Simulation summary

Compound	Space group	Functional	Direct optical absorption coefficient α at λ = 589 nm [per μm]	Ideal solar cell efficiency for a 0.5 μm thick absorber with direct absorption only [%]
Ba2PdTiO6	Fm-3m	r2SCAN shifted to the HSE06 gap	0.35	19.6
Cs2AgCrI6 (cesium silver chromium iodide)	#225	r2SCAN+U+rVV10 shifted to the HSE06 gap	30	21.3
Ba2HoRuO6 (barium holmium ruthenium oxide)	#225	r2SCAN shifted to the HSE06 gap	0.00	5.8
selenium(II) iodide	#227	r2SCAN+rVV10 shifted to the HSE06 gap	23	4.0
zinc blende aluminium arsenide	-	r2SCAN shifted to the HSE06 gap	0.00	3.6
Ag3NbSe4 (silver niobium selenide)	#215	r2SCAN+rVV10 shifted to the HSE06 gap	0.00	7.9